| Compound | Space group | Functional | Remark | Result |
|---|---|---|---|---|
| MgGa2Te2 | R-3m | rev-vdW-DF2 | - | net moment 0.00 μB/formula unit |
| HoRhIn | P-62m | DFT (r2SCAN) | 4f moments left out | net moment 0.00 μB/formula unit |
| Y2FeS4 | Pbam | r2SCAN+rVV10 | - | net magnetic moment 0.00 μB per formula unit |
| GaTaO4 (gallium tantalate) | Cmmm | DFT (r2SCAN) | - | total magnetic moment per formula unit 0.00 μ_B |
| GdZn3 | Pmmm | LDA (VWN) | not the ground state | magnetic moment 7.70 μB/formula unit |
| RaTcO3 | R-3m | DFT (r2SCAN) | - | total spin moment 0.00 μB/formula unit |
| Cu2ZnO2 | I-42d | DFT (r2SCAN) | - | total spin moment 0.00 μB/formula unit |
| NaAsF6 (sodium hexafluoroarsenate) | Fm-3m | DFT (r2SCAN) | - | magnetic moment per formula unit 0.00 μB |
| BaCrTe2 | Cmcm | r2SCAN+rVV10 | - | total spin moment 0.00 μB per formula unit |
| LiGdSe2 | R-3m | DFT (PBEsol) | other calculations of this phase find no net moment | net moment per formula unit 7.0 μB |
| BaEr2MnO5 | Immm | hybrid DFT (HSE06) | another spin order may be lower | magnetic moment 10.82 μB/formula unit |
| NiPt12Zn3 | P4/mmm | DFT (r2SCAN) | - | total magnetic moment per formula unit 0.00 μ_B |
| LiTi2V2O6 | C2/m | DFT (r2SCAN) | - | magnetic moment 0.00 μB per formula unit |
| PtV2Se6 | C2/m | r2SCAN+rVV10 | - | total spin moment 0.00 μB per formula unit |
| Ca16Zr15WO48 | P-1 | DFT (PBEsol) | the magnetic order is undecided | net magnetic moment 2.00 μB per formula unit |
| HfNi5 | P6/mmm | DFT (r2SCAN) | - | total magnetic moment per formula unit 1.57 μ_B |
| BaVF7 | P312 | r2SCAN+U | - | magnetic moment 0.00 μB per formula unit |
| Sr3SiO | Pnma | DFT (r2SCAN) | - | net magnetic moment 0.00 μB/formula unit |
| HfNb2TiO8 | P2/m | PBEsol+SOC | another spin order may be lower | magnetic moment per formula unit 1.37 μB |
| W2RhZn | Pmmn | DFT (r2SCAN) | - | total spin moment 0.00 μB/formula unit |
| BiO(HCO2) | P21/m | r2SCAN+D4 | - | magnetic moment per formula unit 0.00 μB |
| Mn3Sn | P63/mmc | DFT (PBEsol) | other calculations of this phase find no net moment | magnetic moment per formula unit 4.99 μB |
| SrBe3O4 | P-62c | r2SCANh | - | magnetic moment 0.00 μB per formula unit |
| TaW2B3 | Cmcm | r2SCAN+D4 | - | net magnetic moment 0.00 μB/formula unit |
| GeSi6C7 | P63 | DFT (r2SCAN) | - | total magnetic moment per formula unit 0.00 μ_B |
| MgZn4Se5 | P3m1 | hybrid DFT (HSE06) | - | net moment per formula unit 0.00 μB |
| Gd(SO4)Cl | P21/c | DFT (r2SCAN) | - | net magnetic moment 0.00 μB/formula unit |
| InSiS3 | P-31m | optB86b-vdW | - | total spin moment per formula unit 0.00 μB |
| Cs2CuNbS4 | Imm2 | DFT (r2SCAN) | - | net moment 0.00 μB/formula unit |
| VBO3 (vanadium borate) | Pnma | DFT (PBE) | - | total magnetic moment per formula unit 2.0 μ_B |
| Ba5La3Ga4O16 | P1 | r2SCAN+rVV10 | the magnetic order is undecided | total magnetic moment per formula unit 0.97 μB |
| GaHfSbO6 | P212121 | r2SCAN+rVV10 | - | net magnetic moment 0.00 μB per formula unit |